Sc₄SnGeC₂ [P-6m2] | r²SCAN | abs. cross section per particle volume (small sphere in water, 400–700 nm): 19 μm²/μm³ | abs. cross section per particle volume (small sphere in water, 700–1350 nm): 5.2 μm²/μm³
LaRh5Si2 [Immm] | r²SCAN | abs. cross section per particle volume (small sphere in water, 400–700 nm): 14 μm²/μm³ | abs. cross section per particle volume (small sphere in water, 700–1350 nm): 4.4 μm²/μm³
intermetallic TiTa₂Nb₂ [C2/m] | r²SCAN | abs. cross section per particle volume (small sphere in water, 400–700 nm): 16 μm²/μm³ | abs. cross section per particle volume (small sphere in water, 700–1350 nm): 3.6 μm²/μm³
intermetallic MgAu₈Sn₂ [Immm] | r²SCAN | abs. cross section per particle volume (small sphere in water, 400–700 nm): 18 μm²/μm³ | abs. cross section per particle volume (small sphere in water, 700–1350 nm): 2.3 μm²/μm³
Fe₆Ge₂C [P4/mmm] | r²SCAN | abs. cross section per particle volume (small sphere in water, 400–700 nm): 13 μm²/μm³ | abs. cross section per particle volume (small sphere in water, 700–1350 nm): 4.3 μm²/μm³
niobium ruthenium zinc boride (Nb₂Ru₅ZnB₂) [P4/mbm] | r²SCAN | abs. cross section per particle volume (small sphere in water, 400–700 nm): 8.4 μm²/μm³ | abs. cross section per particle volume (small sphere in water, 700–1350 nm): 3.6 μm²/μm³
intermetallic SrIn₆ [P4/nbm] | r²SCAN | abs. cross section per particle volume (small sphere in water, 400–700 nm): 9.9 μm²/μm³ | abs. cross section per particle volume (small sphere in water, 700–1350 nm): 3.2 μm²/μm³
dysprosium nickel boride (DyNi₂B₂) [C2/c] | r²SCAN | abs. cross section per particle volume (small sphere in water, 400–700 nm): 19 μm²/μm³ | abs. cross section per particle volume (small sphere in water, 700–1350 nm): 6.1 μm²/μm³
intermetallic BaAl₂ [Imma] | r²SCAN | abs. cross section per particle volume (small sphere in water, 400–700 nm): 10 μm²/μm³ | abs. cross section per particle volume (small sphere in water, 700–1350 nm): 3.3 μm²/μm³
lanthanum nickel silicide (LaNi₄Si) [Cmmm] | r²SCAN | abs. cross section per particle volume (small sphere in water, 400–700 nm): 20 μm²/μm³ | abs. cross section per particle volume (small sphere in water, 700–1350 nm): 4.2 μm²/μm³
Sr2Pd3Au4 [Fmmm] | r²SCAN | abs. cross section per particle volume (small sphere in water, 400–700 nm): 20 μm²/μm³ | abs. cross section per particle volume (small sphere in water, 700–1350 nm): 4.6 μm²/μm³
lanthanum scandium oxide (La₂Sc₂O₅) [Imma] | r²SCAN | abs. cross section per particle volume (small sphere in water, 400–700 nm): 8.0 μm²/μm³ | abs. cross section per particle volume (small sphere in water, 700–1350 nm): 6.7 μm²/μm³